DFT results

Crystal	Space group	System	Method	Remark	Result	experimental value
α-Al2O3	-	-	DFT-r2SCAN	-	hole mass in the heaviest direction 4.70 mₑ; holes' distance to the next band at their edge 0.05 eV; electrons' least distance to the next band, among the states near their edge 2.91 eV; holes' least distance to the next band, among the states near their edge 0.00 eV	-
hexagonal RuIr2B2	P6_3/mmc, hexagonal	-	DFT-r2SCAN	-	volume 11 Å³ per atom	-
tetragonal LiYO2	-	-	DFT-HSE06	-	magnetic moment 0.0 μB per atom	-
trigonal LuRhCl6	P312, trigonal	-	rev-vdW-DF2	-	formation energy -1.6 eV per atom	-
monoclinic MnCoGe2	P2_1, monoclinic	-	DFT-r2SCAN	-	density 8.26 g/cm³; energy above competing phases 171 meV/atom; cohesive energy 3.93 eV/atom; states at Fermi level 0.48 per eV per atom	-
rhombohedral GaBAsSb	R3m, rhombohedral	+1.6% biaxial strain in the (0001) plane	DFT-PBEsol	-	strain normal to the (0001) plane -0.504 %	-
trigonal AlWCAs	P3m1, trigonal	-	DFT-r2SCAN	-	density of states within about 0.2 eV of the Fermi level 0.534 states/eV per atom; mean Fermi velocity 6.375 10⁵ m/s; Drude plasma energy (mean over directions) 6.340 eV; Drude plasma energy (in the basal plane) 4.722 eV; Drude plasma energy (along c) 8.717 eV; resistivity times mean free path, ρλ (mean over directions) 8.473 10⁻¹⁶ Ω m²	-
tetragonal Mg2PoTe	I-42d, tetragonal	-	HSEsol	-	theoretical band gap 2.5 eV	-
rhombohedral TiP2S6	R3, rhombohedral	-	r2SCAN+rVV10	-	density 2.53 g/cm³; energy above competing phases 5 meV/atom; cohesive energy 4.07 eV/atom	-
cubic Cs2CaHgBr6	Fm-3m, cubic	-	r2SCAN+rVV10	-	density 4.64 g/cm³; energy above competing phases 25 meV/atom; cohesive energy 3.04 eV/atom	-
double perovskite K2NaGaF6	-	-	DFT-r2SCAN	-	density 3.41 g/cm³; energy above competing phases -44 meV/atom; cohesive energy 4.18 eV/atom	-
trigonal V2WCN2	P3m1, trigonal	-	DFT-PBEsol	-	resistivity times mean free path, ρλ (in the basal plane) 22.87 10⁻¹⁶ Ω m²; resistivity times mean free path, ρλ (along c) 62.19 10⁻¹⁶ Ω m²; Poisson's ratio (Hill average) 0.204; longitudinal speed of sound in a polycrystal 8.531 km/s; transverse speed of sound in a polycrystal 5.200 km/s; elastic Debye temperature 819.2 K	-
monoclinic Mn2O3	P2_1/c, monoclinic	-	r2SCAN+U+rVV10	-	density 5.04 g/cm³; energy above competing phases 65 meV/atom	Mn2O3 (phase not stated): density = 4.9 g/cm³
Cr3Si-type V3Pt	-	-	DFT-r2SCAN	doubtful: it includes the strain energy of another functional's geometry	formation energy -0.5 eV per atom	-
tetragonal K2NaPdF6	I4/mmm, tetragonal	-	DFT-r2SCAN	-	formation energy -2.5 eV per atom	-
cubic CuAl3	Pm-3m, cubic	-	EAM (force field)	-	volume 16 Å³ per atom	-
triclinic O4N3H9S2	P1, triclinic	-	r2SCAN+D4	-	formation energy -0.6 eV per atom	-
rhombohedral YAl3C3	R3m, rhombohedral	-	DFT-r2SCAN	-	theoretical band gap 0.9 eV	-
RbN4Cl	P-4m2	-	DFT-HSE06	-	theoretical band gap 5.1 eV	-
orthorhombic ZrSnS3	Pnma, orthorhombic	-	r2SCAN+rVV10	-	electron effective mass 0.85 electron masses	-
rhombohedral LiPF6	R-3, rhombohedral	-	PET-OMAD-S (machine-learned potential)	-	bulk modulus 18 GPa	-
trigonal Cs2LaAcO4	P-3m1, trigonal	-	DFT-r2SCAN	-	theoretical least direct gap 3.23 eV	-
tetragonal MgHg2Te3	I-4m2, tetragonal	on the lattice of MgCd2Te3	DFT-PBEsol	-	mean distance to the nearest neighbour 2.796 Å; mean distance from the Hg site to its 4 nearest neighbours 2.816 Å	-
Mg4Pt3Sb4	I-42m	-	DFT-r2SCAN	-	volume 22 Å³ per atom	-